compound & space group & system & method & remark & result & observed \\
\hline
ZnSi2Se & R3m & temperature: 300, grain: 20 & Boltzmann equation in PET-MAD, on a structure that the potential relaxed and DFT didn't & - & coherence (tunnelling) conductivity normalised to total κL at 300 K (BTE, MLIP force constants) 0.30 %; Γ_4ph/Γ_total of heat-carrying modes (300 K, BTE, ML potential) 12.5 %; phonon mean-free-path at a normalised accumulated thermal conductivity of 0.5 at 300 K (Peierls–Boltzmann equation, ML interatomic potential) 79.5 nm; a-axis lattice thermal conductivity at 300 K (BTE, machine-learned potential) 27.68 W m⁻¹ K⁻¹; κ_lat along the b axis at 300 K from the phonon Boltzmann equation with a machine-learned potential 27.68 W m⁻¹ K⁻¹; κph ∥ c (300 K, BTE, ML potential) 19.38 W m⁻¹ K⁻¹ & - \\
Hf3GeO8 & I-42m & interstitial O & r2SCAN with HSE06 band edges & - & number of unpaired spins in charge state +2 0.00; number of unpaired spins in charge state +1 1; number of unpaired spins in charge state 0 0.00; number of unpaired spins in charge state -2 0.00 & - \\
MoS2 & P-6m2 & at p = 2 GPa & HSE06 hybrid DFT & - & electron band mass 0.59 m_e & MoS2 (P63/mmc): electron mass = 0.85 m_e (approximate, electron-doped surface layer, density of order 1e13 cm-2, ARPES) \\
NiCaSrSi & R3m & - & HSE06 hybrid DFT & - & computed band-gap energy 0.00 eV & - \\
C8H6N2O3 & P21/c & - & r2SCAN+rVV10 & - & valence-band separation Ev1 − Ev2 0.00 eV & - \\
Ti2Te & P6_3/mmc & - & AM05 & - & mean atomic volume 19.7 Å3/atom & - \\
Ac2LiRbO4 & Cmcm & - & r2SCAN meta-GGA & - & electron density-of-states effective mass 0.46 m_e; CB effective density of states at 300 K 7.8e+18 per cm³; energy distance from the lowest conduction band to the next 0.37 eV; hole mass 3.0 m_e; mh* (DOS) 6.2 m_e; hole effective density of states (Nv) at 300 K 3.9e+20 per cm³ & - \\
Tb2Mg & I4/mmm & - & r2SCAN+rVV10 & - & bulk elastic modulus 38 GPa & - \\
CuC2NH2Br & P-1 & - & rVV10 & - & lowest Γ-point phonon frequency excluding acoustic modes (imaginary reported as negative) 35.52 cm⁻¹ & - \\
Ca2NaRb3F9 & P-3m1 & - & r2SCAN meta-GGA & - & electric field gradient Vzz at Na -0.03 ×10²¹ V/m²; electric field gradient Vzz at Ca -0.34 ×10²¹ V/m²; ηQ(Ca) 0.00; magnitude of the Ca quadrupole coupling constant 0.332 MHz; highest Ca NQR frequency 0.071 MHz & - \\
Hf8C3N2 & C2/m & - & r2SCAN meta-GGA & - & ε′(633 nm) 2.9; ε2 at 633 nm 19 & - \\
Os2LuSi2 & I4/mmm & - & r2SCAN meta-GGA & - & Lu 5d orbital occupancy per atom 2.1; mean energy of the filled lutetium 5d states measured from the Fermi level -3.17 eV; Lu 4f orbital occupancy per atom 14; mean energy of the filled lutetium 4f states measured from the Fermi level -4.89 eV; Os 5d orbital occupancy per atom 7.3; mean energy of the filled osmium 5d states measured from the Fermi level -2.75 eV & - \\
MnGa2Se2S2 & P1 & - & r2SCAN meta-GGA & - & electron density-of-states effective mass 1.3 m_e; CB effective density of states at 300 K 3.8e+19 per cm³; energy of the next same-spin conduction band above the lowest conduction band 0.06 eV; hole mass 1.9 m_e; mh* (DOS) 2.6 m_e; hole effective density of states (Nv) at 300 K 1e+20 per cm³ & - \\
LuIn2Te2S2 & Cm & - & DFT (PBEsol) & - & density of states within about 0.2 eV of the Fermi energy 0.325 states/eV per atom & - \\
MgTaRh2 & Fm-3m & - & DFT (PBEsol) & - & lowest Γ-point phonon frequency excluding acoustic modes (imaginary reported as negative) 156.7 cm⁻¹ & - \\
Na3Dy2B3O9 & Amm2 & - & r2SCAN meta-GGA & - & me* along c 0.50 m_e; effective electron mass in the a direction 0.51 m_e; me* along b 0.64 m_e & - \\
HgHfN2 & R-3m & - & PET-OMat-S (machine-learned potential) & - & lowest Γ-point phonon frequency excluding acoustic modes (imaginary reported as negative) 65.79 cm⁻¹ & - \\
Ru2SbAs3 & Pm & - & HSE06 hybrid DFT & - & computed lowest direct bandgap 1.18 eV; computed band gap with SOC 0.64 eV; computed smallest direct gap including spin–orbit coupling (SOC) 1.13 eV & - \\
TiLu2O5 & Cmcm & neutral V_O & HSE06 hybrid DFT & - & total magnetic moment difference (cell with one vacancy minus perfect cell) 2 Bohr magnetons & - \\
DyCsGeI6 & P312 & - & HSE06 hybrid DFT & 4f levels left out & computed band-gap energy 3.81 eV & - \\
Ga2Ag2Te3S & C2 & - & r2SCAN+rVV10 & - & electron density-of-states effective mass 0.11 m_e; CB effective density of states at 300 K 9.5e+17 per cm³; energy distance from the lowest conduction band to the next 1.27 eV; hole mass 0.44 m_e; mh* (DOS) 0.53 m_e; hole effective density of states (Nv) at 300 K 9.7e+18 per cm³ & - \\
Cu2MoWO7 & P-1 & - & DFT (PBEsol) & - & ΔHf -1.58 eV per atom & - \\
Gd2Cl5 & P2_1/m & - & r2SCAN+rVV10 & - & electron density-of-states effective mass 23 m_e; CB effective density of states at 300 K 2.8e+21 per cm³; energy of the next same-spin conduction band above the lowest conduction band 0.00 eV; absolute energy difference between the majority- and minority-spin conduction band edges 0.52 eV; hole mass 2.7 m_e; mh* (DOS) 2.7 m_e & - \\
CuSr2O4 & I4/mmm & at p = 4 GPa & PET-MAD-S 1.6 (machine-learned potential) & - & lowest Γ-point phonon frequency excluding acoustic modes (imaginary reported as negative) 136.4 cm⁻¹ & - \\
MnCaO2 & Pmmn & - & r2SCAN+U shifted to the HSE06 gap & - & refractive index na at 589 nm 1.98; RI at 589 nm (along b) 2.00; refractive index n in the crystallographic c direction at λ = 589 nm 1.97 & - \\
Hf2ON2 & P1 & - & r2SCAN meta-GGA & - & hydrostatic pressure coefficient of the energy gap -5.6 meV/GPa; computed volume deformation potential of the band gap aV 1.26 eV; computed direct-gap volume deformation potential aV 0.84 eV; modulus of hydrostatic compression 225 GPa & - \\
InGeSe3 & P-31m & - & HSE06 with spin–orbit coupling & - & σa/τ (undoped, 900 K) 0.0019 ×10¹⁸ per Ω m s; intrinsic σ/τ along c at 900 K 0.0015 ×10¹⁸ per Ω m s & - \\
PaAgSiO5 & C2/c & - & HSE06 hybrid DFT & - & computed band-gap energy 4.51 eV & - \\
Sr3AsP2 & P-62m & - & derived from AMSET without the carriers' screening of phonons (r2SCAN's bands fitted to HSE06's, with spin-orbit coupling), and from the phonons' Boltzmann equation (r2SCAN) & - & figure of merit zT at 600 K and optimal hole doping, with κl scaled from its 300 K value 0.151 & - \\
Cu2CdGeTe4 & I-4 & - & r2SCAN+rVV10 & - & total magnetic moment per atom 0.00 Bohr magnetons per atom & - \\
Cu4Ti2Sc & I4/mmm & - & r2SCAN meta-GGA & - & mean atomic volume 14.4 Å3/atom & - \\
K2Hg3V2O10H2 & C2/m & - & r2SCAN meta-GGA & - & electric field gradient Vzz at K -1.32 ×10²¹ V/m²; ηQ(K) 0.79; magnitude of the K quadrupole coupling constant 1.92 MHz; highest K NQR frequency 1.05 MHz; electric field gradient Vzz at V -3.90 ×10²¹ V/m²; ηQ(V) 0.37 & - \\